Computed values

According to HSE06, BeHg3S4 [P-43m, no. 215] has a conventional cell volume (8 atoms) of 179.3 Å³.
At the PET-OMat-S (machine-learned potential) level, VSe (vanadium monoselenide) [Cmcm, no. 63] (remark: doubtful: it relaxed to a cell whose proportions differ from the given one's by over 8%) shows a conventional cell volume of 143.5 Å³ and a number of atoms in the cell of 8.
According to PBEsol, Zr2WSi2 [P4/mbm, no. 127] has a conventional cell volume (Z = 2) of 166.8 Å³.
At the r2SCAN level, Ta3NbRu5Co [Cm] shows a conventional cell volume of 300.3 Å³ and a number of formula units Z of 2.
According to r2SCAN, Mo4Ir5Ge [P2_1/m, no. 11] has a conventional cell volume of 295.2 Å³ and a number of formula units Z of 2.
At the r²SCAN+D3(BJ) level, NbMo3S8 [Pmm2, no. 25] shows a conventional cell volume (12 atoms) of 218.1 Å³.
According to HSE06, Hf6HgBi2 [P-62m] has a conventional cell volume (9 atoms) of 204.0 Å³ and a volume per atom of 22.67 Å³.
At the r²SCAN+rVV10 level, HgTcF6 [C2/m, no. 12] shows a conventional cell volume of 217.1 Å³ and a number of atoms in the cell of 16.
At the BEEF-vdW level, Hf2SnS3Se3 [P3m1] shows a conventional cell volume of 236.7 Å³, a number of formula units Z of 1 and a volume per atom of 26.30 Å³.
According to BEEF-vdW, LaH2Br [C2/m, no. 12] has a conventional cell volume of 315.5 Å³, a number of formula units Z of 4 and a volume per atom of 19.72 Å³.
At the r2SCAN level, GaAlN2 [R3m, no. 160] shows a conventional cell volume (hexagonal axes) of 262.1 Å³ and a number of formula units Z of 6.
At the r²SCAN+rVV10 level, TiTa2Tc [P4mm] shows a conventional cell volume of 65.84 Å³ and a number of formula units Z of 1.
According to LDA, InGa2AlAs4 [Cm, no. 8] has a conventional cell volume (16 atoms) of 375.7 Å³.
According to SCAN+rVV10, In3AlN3P [P3m1, no. 156] has a conventional cell volume of 131.4 Å³ and a number of formula units Z of 1.
At the PBEsol level, CrMn2Cu [Fm-3m, no. 225] (remark: doubtful) shows a conventional cell volume (16 atoms) of 182.3 Å³.
According to r2SCAN, ullmannite-type IrBiS has a conventional cell volume of 236.6 Å³ and a number of atoms in the cell of 12.
According to r²SCAN+rVV10, AgHg2InS4 [I-42m, no. 121] has a conventional cell volume (16 atoms) of 398.6 Å³ and a volume per atom of 24.91 Å³.
According to r2SCAN, LuAlC [P2_1/m, no. 11] has a conventional cell volume (Z = 2) of 91.98 Å³ and a volume per atom of 15.33 Å³.
According to PET-OMat-S (machine-learned potential), Rh2Co8Ni [C2/m, no. 12] has a conventional cell volume (22 atoms) of 254.5 Å³ and a volume per atom of 11.57 Å³.
At the EAM (force field) level, L10 PdAu [P4/mmm] shows a conventional cell volume (Z = 1) of 31.66 Å³.
At the PBEsol level, Mg3La2Ag [Pmm2, no. 25] shows a conventional cell volume (Z = 1) of 154.9 Å³.
At the LAK level, Y2AsPS8 [I-4m2] shows a conventional cell volume (24 atoms) of 594.5 Å³ and a volume per atom of 24.77 Å³.
At the r2SCAN level, Ba6Ge5N2 [Pmmn, no. 59] shows a conventional cell volume (26 atoms) of 766.0 Å³ and a volume per atom of 29.46 Å³.
According to AM05, Tl2Hg3Te4 [C2/c, no. 15] has a conventional cell volume of 1163 Å³, a number of atoms in the cell of 36 and a volume per atom of 32.30 Å³.
According to r2SCAN, Gd3Sn2Si [Cmcm, no. 63] has a conventional cell volume of 630.2 Å³ and a number of atoms in the cell of 24.
According to PBEsol, LaAg2Ga2 [I4/mmm, no. 139] has a conventional cell volume of 203.8 Å³, a number of formula units Z of 2 and a volume per atom of 20.38 Å³.
At the PBE level, ordered Ta0.625Nb0.375C [R3m, no. 160] shows a conventional cell volume (hexagonal axes) of 539.7 Å³ and a number of atoms in the cell of 48.
At the r²SCAN+U level, Ca2VO3 [P-3m1] shows a conventional cell volume (6 atoms) of 73.74 Å³.
At the HSE06 level, Ga5N3PAs [Imm2] shows a conventional cell volume of 297.1 Å³, a number of formula units Z of 2 and a volume per atom of 14.85 Å³.
At the r2SCAN level, AuIrO4 [P-1] shows a conventional cell volume (12 atoms) of 148.4 Å³.
At the PBE level, Te [Pmma] shows a conventional cell volume of 130.4 Å³ and a number of atoms in the cell of 4.
At the PBE level, SnO2 [P42/nmc] shows a conventional cell volume (Z = 2) of 71.40 Å³.